CaGeSr (space group F$\bar{4}$3m, no. 216) was studied in BLYP+D3, where its cell volume V equals 397.4 Å³, its number of atoms in the cell equals 12 and its volume per atom equals 33.11 Å³.
orthorhombic tridymite (SiO2) (space group C2221) was studied in GGA-PBEsol, where its cell volume V equals 369.2 Å³, its number of atoms in the cell equals 24 and its volume per atom equals 15.38 Å³.
BaKLaS$_{3}$ (space group Cmcm, no. 63) was studied in r²SCAN (remark: doubtful: the cell's symmetry or starting geometry may have kept it from a lower structure), where its cell volume equals 1275 Å³ and its number of atoms in the cell equals 24.
Within r²SCAN+rVV10, Cu$_{2}$HgS$_{2}$SnTe$_{2}$ (space group C2, no. 5) is found to have a cell volume V of 402.1 Å³, a number of formula units Z of 2 and a volume per atom of 25.13 Å³.
Ag$_{2}$Fe$_{2}$SeTe$_{3}$ (space group C2, no. 5) was studied in HISS (remark: not the ground state), where its cell volume equals 465.8 Å³ and its number of formula units Z equals 2.
orthorhombic ordered AuTe₀.₅S₀.₅ (space group Cmc2₁) was studied in HSE03+SOC (remark: doubtful: it relaxed to a cell whose proportions differ from the given one's by over 8%), where its volume of the unit cell (16 atoms) equals 415.7 Å³.
Within r²SCAN, CoLiSc$_{2}$ (space group Fm$\bar{3}$m, no. 225) is found to have a unit cell volume (Z = 4) of 263.9 Å³.
CrZn$_{5}$ (space group P$\bar{6}$2m, no. 189) was studied in r²SCAN, where its volume of the unit cell (Z = 1) equals 86.04 Å³.
Within SOGGA, Mo2Sb3 (space group C2/m) is found to have a unit cell volume of 406.4 Å³ and a number of formula units Z of 4.
Within rigid-ion Morse (force field), GeO$_{4}$Sr$_{2}$ (space group P2$_{1}$/m, no. 11) is found to have a conventional cell volume of 235.0 Å³ and a number of atoms in the cell of 14.
KMgSbCl6 (space group P312) was studied in OFR2, where its unit cell volume (9 atoms) equals 254.0 Å³.
Hf$_{2}$N$_{6}$Sc$_{3}$Y (space group C2/m, no. 12) was studied in r²SCAN, where its unit-cell volume (Z = 2) equals 286.6 Å³ and its volume per atom equals 11.94 Å³.
L12 InPt$_{3}$ was studied in HSE, where its unit cell volume equals 64.25 Å³ and its number of atoms in the cell equals 4.
Within r²SCAN+rVV10, CrV3O5F (space group P1) is found to have a unit cell volume of 101.7 Å³, a number of atoms in the cell of 10 and a volume per atom of 10.17 Å³.
Within PBE+D3(BJ), NbO$_{4}$W (space group Cm, no. 8) is found to have a cell volume V (12 atoms) of 142.7 Å³.
Hg$_{3}$Se$_{2}$Te (space group P3m1, no. 156) was studied in GGA-PBEsol, where its volume of the unit cell equals 185.1 Å³ and its number of formula units Z equals 1.